{"formula": "a-Hf0.74Ti0.26O2", "xc": "r²SCAN with HSE06's shift", "remark": "a learned potential made the glass", "calculated Tauc gap [eV]": 4.228, "refractive index at 633 nm": 2.184}
{"formula": "amorphous Si70B24Zr6 oxynitride with 22% N", "xc": "r²SCAN with HSE06's shift", "remark": "a learned potential made the glass", "calculated Tauc gap [eV]": 5.108, "refractive index at 633 nm": 1.596}
{"formula": "a-Hf0.59La0.24Al0.17O1.79", "xc": "r²SCAN with HSE06's shift", "remark": "a learned potential made the glass", "calculated Tauc gap [eV]": 5.498, "refractive index at 633 nm": 2.016}
{"formula": "amorphous Ge48Se52", "xc": "r²SCAN with HSE06's shift", "remark": "a learned potential made the glass; this method failed a lab check: Tauc gap, between like materials", "calculated Tauc gap [eV]": 0.978}
{"formula": "amorphous aluminum silicon zirconium yttrium oxynitride (Si/(Al+Si+Zr+Y) = 0.24, Zr/(Al+Si+Zr+Y) = 0.2, Y/(Al+Si+Zr+Y) = 0.06, N/(N+O) = 0.31)", "xc": "r²SCAN with HSE06's shift", "remark": "a learned potential made the glass", "calculated Tauc gap [eV]": 4.092, "refractive index at 633 nm": 1.960}
{"formula": "amorphous silicon aluminum oxynitride (Al/(Si+Al) = 0.06, N/(N+O) = 0.63)", "xc": "r²SCAN with HSE06's shift", "remark": "a learned potential made the glass", "calculated Tauc gap [eV]": 5.060, "refractive index at 633 nm": 1.872}
{"formula": "a-Bi0.55Al0.23Nb0.22O1.72", "xc": "r²SCAN with HSE06's shift", "remark": "a learned potential made the glass", "calculated Tauc gap [eV]": 3.588, "refractive index at 633 nm": 2.212}
{"formula": "a-Ta0.57Hf0.29Al0.14O2.21", "xc": "r²SCAN with HSE06's shift", "remark": "a learned potential made the glass", "calculated Tauc gap [eV]": 4.804, "refractive index at 633 nm": 2.053}
{"formula": "a-Si0.5Al0.34P0.16O1.91", "xc": "r²SCAN with HSE06's shift", "remark": "a learned potential made the glass", "calculated Tauc gap [eV]": 6.705, "refractive index at 633 nm": 1.516}
{"formula": "amorphous Si77Y23 oxynitride with 52% N", "xc": "r²SCAN with HSE06's shift", "remark": "a learned potential made the glass", "calculated Tauc gap [eV]": 4.618, "refractive index at 633 nm": 1.910}
{"formula": "a-Te0.43Sb0.32As0.25", "xc": "r²SCAN with HSE06's shift", "remark": "a learned potential made the glass; this method failed a lab check: Tauc gap, between like materials", "calculated Tauc gap [eV]": 0.585}
{"formula": "a-Zr0.58Mg0.42O1.58", "xc": "r²SCAN with HSE06's shift", "remark": "a learned potential made the glass", "calculated Tauc gap [eV]": 5.25, "refractive index at 633 nm": 2.019}
{"formula": "amorphous zirconium hafnium oxide (Hf/(Zr+Hf) = 0.37)", "xc": "r²SCAN with HSE06's shift", "remark": "a learned potential made the glass", "calculated Tauc gap [eV]": 5.080, "refractive index at 633 nm": 2.169}
{"formula": "amorphous germanium-tellurium-selenium-sulfur (14 at.% Ge, 16 at.% Te, 23 at.% Se and 47 at.% S)", "xc": "r²SCAN with HSE06's shift", "remark": "a learned potential made the glass; this method failed a lab check: Tauc gap, between like materials", "calculated Tauc gap [eV]": 1.384}
{"formula": "a-Hf0.77Al0.23O1.89", "xc": "r²SCAN with HSE06's shift", "remark": "a learned potential made the glass", "calculated Tauc gap [eV]": 5.549, "refractive index at 633 nm": 2.021}
{"formula": "amorphous Ge28Sn8Te64", "xc": "r²SCAN with HSE06's shift", "remark": "a learned potential made the glass; this method failed a lab check: Tauc gap, between like materials", "calculated Tauc gap [eV]": 0.321}
{"formula": "a-Se0.64Te0.24Ge0.12", "xc": "r²SCAN with HSE06's shift", "remark": "a learned potential made the glass; this method failed a lab check: Tauc gap, between like materials", "calculated Tauc gap [eV]": 1.105}